First-principles data

Within r²SCAN, Sr8Ga16S31 (P1) is found to have an energy above the ground-state hull of 26 meV atom⁻¹, an E_coh of 4.10 eV atom⁻¹ and a mass per unit volume of 3.55 g cm⁻³.
Within r²SCAN, Ca2Cu3AuGe4 (P-4m2, #115) is found to have a partial DOS of Ca 3d states at EF per eV and Ca atom of 0.26, a partial DOS of Cu 3d states at EF per eV and Cu atom of 0.13, a partial DOS of Au 5d states at EF per eV and Au atom of 0.16, a partial DOS of Ge 4s states at EF per eV and Ge atom of 0.058 and a partial DOS of Ge 4p states at EF per eV and Ge atom of 0.46.
FrCoAlF6 (Imma, #74) was studied in r2SCAN+U, where its energy separation to the next valence band of the same spin equals 0.11 eV.
Li4Ba3SrP4 (P-3m1, #164) was studied in HSE, where its E_form equals -1.06 eV atom⁻¹.
Within r2SCAN+U, MgMn4O8 (P-1, #2) is found to have a hole effective mass at 17° from [01−1] of 1.2 m_e and a hole effective mass at 16° from the c axis of 5.3 m_e.
The (100) facet of Sr4Sb2N (I4/mmm, #139) (12.6 Å film) was studied in HISS (remark: doubtful: it includes the strain energy of another functional's geometry), where its specific surface energy equals 0.63 J/m².
TaFe4Ga (F-43m) was studied in r²SCAN, where its nearest-neighbour spacing d(Fe–Fe) equals 2.39 Å, its first-neighbor distance r(Fe–Ga) equals 2.81 Å and its first-neighbor distance r(Ta–Fe) equals 2.81 Å.
Na2Hg(HF2)F4 (Pnnm) was studied in r²SCAN, where its average Bader charge of Na equals 0.91 e, its average Bader charge of Hg equals 1.60 e, its average Bader charge of H equals 0.73 e and its average Bader charge of F equals -0.69 e.